Computed values

FeAgS2 in I-42d was studied in DFT-r2SCAN, where its unit cell volume equals 332.3 Å³ and its number of atoms in the cell equals 16. cristobalite-type BPO4 in I-4 was studied in rev-vdW-DF2, where its volume of the conventional unit cell (12 atoms) equals 125.9 Å³ and its volume per atom equals 10.49 Å³. Bi2Pd15Ca3 in P-6m2 was studied in DFT-r2SCAN, where its conventional cell volume (40 atoms) equals 685.2 Å³. InScS2 in R-3m was studied in DFT-r2SCAN, where its volume of the conventional unit cell (hexagonal axes) equals 271.9 Å³ and its number of formula units Z equals 3. CdSr2As2 in Cmc21 was studied in DFT-HSE06, where its volume of the unit cell (Z = 4) equals 581.6 Å³. Within MACE-MPA-0 (machine-learned potential), GaPbNi4Mn2 in R-3m is found to have a unit cell volume (hexagonal axes, Z = 3) of 330.5 Å³ and a volume per atom of 13.77 Å³. Within MACE-MPA-0+D3(BJ) (machine-learned potential), NaO in P-6m2 is found to have a unit cell volume of 52.93 Å³ and a number of atoms in the cell of 4. Within DFT-r2SCAN, LiNbO3-type ZnGeO3 is found to have a unit cell volume (hexagonal axes) of 285.8 Å³ and a number of formula units Z of 6. Within DFT-r2SCAN, YAlF6 in R-3 is found to have a unit-cell volume (hexagonal axes) of 351.4 Å³ and a number of atoms in the cell of 24. Pd3Mg2Sb in P-3m1 was studied in r²SCAN+D3(BJ)-ATM, where its cell volume equals 98.15 Å³, its number of formula units Z equals 1 and its volume per atom equals 16.36 Å³. CsRbGeF6 in P3m1 was studied in DFT-PBE, where its unit cell volume equals 170.3 Å³ and its number of atoms in the cell equals 9. TiVO3 in R3c was studied in SevenNet-l3i5 (machine-learned potential) (remark: not the ground state), where its volume of the unit cell (hexagonal axes, Z = 6) equals 324.5 Å³. wurtzite GaN was studied in vdW-DF3-opt2, where its unit cell volume equals 46.13 Å³, its number of atoms in the cell equals 4 and its volume per atom equals 11.53 Å³. Within B3LYP, AuCd2GaTe4 in I-42m is found to have a unit cell volume of 552.0 Å³, a number of formula units Z of 2 and a volume per atom of 34.50 Å³. Sr2ZrTiO6 in P4/mbm was studied in DFT-PBE, where its unit-cell volume (20 atoms) equals 262.3 Å³ and its volume per atom equals 13.11 Å³. Within DFT-r2SCAN, Ga2Ag2Y in Fmmm is found to have a unit cell volume of 391.1 Å³ and a number of atoms in the cell of 20.